Simulation summary

| Crystal | Symmetry | Case | Functional | Remark | Result |
|---|---|---|---|---|---|
| monoclinic Ac1 Cu1 K1 O3 | C2/m | - | r2SCAN meta-GGA | - | m$_e$* along b 0.60 mₑ; conduction-band effective mass at 2° from the a axis 16 mₑ |
| orthorhombic Cd3 Dy1 | Cmcm | - | r2SCAN meta-GGA | - | mean atomic volume 23 Å3/atom |
| HfZrO4 | Pc | Al on Hf's site next to Y on Zr's site, an ordered alloy | r2SCAN meta-GGA | - | binding energy E$_b$ (energy cost of separating the pair) for Al$_\text{Hf}$ (q = -1) + Y$_\text{Zr}$ (q = -1) → (Al$_\text{Hf}$–Y$_\text{Zr}$) (q = -2) -0.03 eV |
| cubic perovskite cesium strontium fluoride(100) surface | - | terminated by CsF over SrF$_2$, from the bulk band edges | r2SCAN meta-GGA | - | surface electron affinity 0.1 eV |
| orthorhombic As2 Cs1 In1 Zn1 | Cccm | - | HSE06+D3 | - | ΔE$_f$ -0.5 eV/atom |
| hexagonal Ac1 Ba3 Ir2 O9 | P6$_3$/mmc | - | r2SCAN meta-GGA | - | magnitude of the Ir spin magnetic moment with spin-orbit coupling 0.18 μ_B; total spin magnetic moment with spin-orbit coupling 0.92 μB per formula unit |
| monoclinic tin(II) phosphite (SnHPO$_3$) | Cc | - | r2SCAN+rVV10 and r2SCAN | - | electron polaron coupling constant α 5.25; binding energy of the electron polaron 251 meV; hole Fröhlich parameter α$_h$ 4.39; binding energy E$_{pol}$ of a hole polaron 212 meV; ⟨ħω_LO⟩ 44 meV |
| monoclinic In6 Mg1 Pd2 | C2/m | - | r2SCAN meta-GGA | - | Mg-site V$_{zz}$ 2.33 ×10²¹ V/m²; asymmetry parameter of the electric field gradient at Mg 0.54; Mg NQCC (absolute value) 11.2 MHz; highest nuclear quadrupole resonance frequency of magnesium 3.21 MHz; Pd-site V$_{zz}$ -1.97 ×10²¹ V/m²; asymmetry parameter of the electric field gradient at Pd 0.78 |
| Pt4Cu5 | I4/mmm | (001) surface, 5.7 Å film | HSE06 hybrid DFT | - | vacuum work function 5.2 eV |
| GaVO4 | Cmcm | interstitial Ga | r2SCAN with HSE06 band edges | - | number of unpaired electrons per defect of charge +3 0.00; number of unpaired electrons per defect of charge +2 1; number of unpaired electrons per defect of charge +1 2; number of unpaired electrons per defect of charge 0 1 |
| geikielite (magnesium metatitanate) | - | Ti antisite on the Mg site, under the most favorable growth conditions for the defect | r2SCAN with HSE06 band edges | further charges may be stable | formation energy in the +2 charge state with the Fermi level at the valence band maximum -7.81 eV; formation energy in the +1 charge state with the Fermi level at the valence band maximum -3.88 eV; formation energy in the -1 charge state with the Fermi level at the valence band maximum 5.04 eV |
| trigonal N8 O6 P6 Sr3 | P-3 | - | GW (G₀W₀@r2SCAN) | - | theoretical smallest valence-to-conduction band separation at the same k-point 6.92 eV; QP weight at the VBM 0.81; quasiparticle residue at the bottom of the conduction band 0.85; theoretical E$_g$^SOC 6.90 eV; theoretical minimum direct band gap with spin-orbit coupling 6.92 eV |
| DyCuSb2 | P4/nmm | (100) surface, ending in DyCuSb2 over DyCuSb2 | r2SCAN meta-GGA | - | change in distance of the outermost Dy atoms from the slab midplane on relaxation -0.30 Å; change in distance of the outermost Cu atoms from the slab midplane on relaxation -0.52 Å; change in distance of the outermost Sb atoms from the slab midplane on relaxation 0.28 Å |
| monoclinic Pd2 Sc1 Zn2 | C2/m | - | r2SCAN meta-GGA | - | mean Bader atomic volume of scandium 10.6 Å^3; mean Bader atomic volume of palladium 19.8 Å^3; mean Bader atomic volume of zinc 14.5 Å^3 |
| BaBi2F8 | C2/m | electrons | HSE06+SOC | - | thermoelectric power at 600 K and a carrier density of 1e+18 cm⁻³ -766 μV/K; thermoelectric power at 600 K and a carrier density of 1e+19 cm⁻³ -567 μV/K; thermoelectric power at 600 K and a carrier density of 1e+20 cm⁻³ -369 μV/K; thermoelectric power at 600 K and a carrier density of 1e+21 cm⁻³ -171 μV/K |
| monoclinic niobium triselenide (NbSe$_3$) | P2$_1$/m | - | LAK | - | ΔE$_f$ -0.7 eV/atom |